Simulation summary

Pb2BiTaO6 (space group P4/mmm); r²SCAN; unit cell volume 152.1 Å³; number of atoms in the cell 10
lead(II) metavanadate (space group P-31m); SevenNet-l3i5 (machine-learned potential); unit cell volume (9 atoms) 119.3 Å³
Ca2GaSbO6 (space group C2/m); SevenNet-0+D3(BJ) (machine-learned potential); unit cell volume (Z = 2) 233.5 Å³
In2PAs (space group P213); GFN1-xTB (tight binding); unit cell volume 378.7 Å³; number of formula units Z 4
K2Na3Ag3Se4 (space group Cm); GGA-PBE; unit cell volume (Z = 2) 694.8 Å³
SnPtSe4 (space group C2/m); r2SCAN+D3(BJ)-ATM; unit cell volume 293.6 Å³; number of atoms in the cell 12
NbIr2Co (space group Amm2); r²SCAN; unit cell volume (16 atoms) 224.0 Å³
CsPSSe2 (space group Immm); HSE; unit cell volume 718.1 Å³; number of atoms in the cell 20
Eu2Cd6Zn11 (space group R-3m); PBE+U; unit cell volume (hexagonal axes) 1121 Å³; number of atoms in the cell 57
MgGa2GeO6 (space group R3); r2SCAN+D3(BJ); unit cell volume (hexagonal axes, 30 atoms) 286.8 Å³
CuBr (space group P63mc); MS2; unit cell volume 90.66 Å³; number of atoms in the cell 4
copper(II) metaborate (space group I-42d); r2SCAN+U; unit cell volume (84 atoms) 743.4 Å³; volume per atom 8.850 Å³
BaSr5O6 (space group C2/m); r²SCAN; unit cell volume (Z = 2) 428.4 Å³
Na2Ge2Se5 (space group P21/c); HSE; unit cell volume (Z = 8) 2160 Å³; volume per atom 30.00 Å³
Mg4SnSe2Te3 (space group R3m); r2SCAN+rVV10; unit cell volume (hexagonal axes) 747.3 Å³; number of formula units Z 3; volume per atom 24.91 Å³
Sc4PdAu3 (space group Pmmm); r²SCAN; unit cell volume (8 atoms) 152.1 Å³
Ti2N2O (space group Cmc2_1); MACE-MPA-0 (machine-learned potential); unit cell volume (Z = 4) 337.0 Å³
In5Ga3Bi8 (space group C2/m); HSE; unit cell volume (32 atoms) 920.5 Å³; volume per atom 28.76 Å³
lead(II) hydride (space group Fm-3m); r²SCAN; unit cell volume (Z = 4) 176.6 Å³
ZnHfO3 (space group R3c); r²SCAN; unit cell volume (hexagonal axes, 30 atoms) 347.1 Å³; volume per atom 11.57 Å³
Ra3Bi2O (space group Cmcm); r2SCAN+rVV10; unit cell volume 915.8 Å³; number of formula units Z 4; volume per atom 38.16 Å³
Sn2GeSeTe2 (space group P21/m); GGA-PBE; unit cell volume 353.8 Å³; number of atoms in the cell 12; volume per atom 29.49 Å³
thortveitite-type YPS; BEEF-vdW; unit cell volume 294.7 Å³; number of formula units Z 2
Sr3CaSi8 (space group R32); GGA-PBE; unit cell volume (hexagonal axes) 830.6 Å³; number of formula units Z 3
CaLaAuNi (space group Amm2); DFT-LDA; unit cell volume 181.5 Å³; number of atoms in the cell 8; volume per atom 22.69 Å³
In2AlSb3 (space group Cm); GGA-PBEsol; unit cell volume (Z = 2) 305.0 Å³
HgZnPdF6 (space group P-31c); r²SCAN; unit cell volume 250.6 Å³; number of atoms in the cell 18
LiZrRuAs (space group F-43m); DFT-LDA; unit cell volume (Z = 4) 228.6 Å³
B2Al4PAs5 (space group Cm); GGA-PBEsol; unit cell volume (Z = 2) 458.4 Å³
MgInGa2 (space group P4/mmm); r²SCAN; unit cell volume 80.24 Å³; number of atoms in the cell 4
W2Nb2Si7Ge (space group I4mm); r²SCAN; unit cell volume 340.1 Å³; number of formula units Z 2
Mg3HgS2Se2 (space group Pmm2); PET-OMat-S (machine-learned potential); unit cell volume 206.9 Å³; number of formula units Z 1